## Ag$_{12}$Sr (I4/mmm)
r2SCAN results
cell volume (Z = 2): 503.9 Å³
volume per atom: 19.38 Å³

## Pd$_4$YGe$_2$ (P4$_2$/mnm)
r2SCAN results
cell volume V: 238.3 Å³
number of formula units Z: 2